{"formula": "PtNi3GeSi3", "sg": "#6", "xc": "MACE-MPA-0 (machine-learned potential)", "unit cell volume (8 atoms) [Å³]": 106.5}
{"formula": "La6AgIn", "sg": "#187", "xc": "MACE-MPA-0 (machine-learned potential)", "unit cell volume (Z = 1) [Å³]": 254.1, "volume per atom [Å³]": 31.76}
{"formula": "KIn4I5", "sg": "#87", "xc": "r2SCAN", "unit-cell volume [Å³]": 859.9, "number of formula units Z": 2, "volume per atom [Å³]": 42.99}
{"formula": "NiAuCu2Sn8", "sg": "#139", "xc": "SevenNet-l3i5 (machine-learned potential)", "unit cell volume [Å³]": 561.0, "number of formula units Z": 2, "volume per atom [Å³]": 23.38}